Within r²SCAN, ZrVMn4 (R3m) is found to have a volume of 15.3 Å³/atom.
Within r²SCAN, TiNb2Ru5B2 (P4/mbm) is found to have a volume of 13.0 Å³/atom.